DFT results

Calculations on orthorhombic Ge1 Si5 Sn2 (space group Cmm2, orthorhombic) with PET-OMat-S (machine-learned potential) yield a unit cell volume of 387.8 Å³ and a number of formula units Z of 2.

With r²SCAN+rVV10, we obtain for alpha-hafnium molybdate a unit cell volume (Z = 6) of 1001 Å³.

Calculations on rhombohedral aluminum(III) oxide (space group R3m, rhombohedral) with PBE yield a unit cell volume (hexagonal axes, Z = 3) of 139.2 Å³.

Calculations on Hf3VC2As2 (space group P3m1) with r2SCAN yield a unit cell volume of 118.9 Å³ and a number of formula units Z of 1.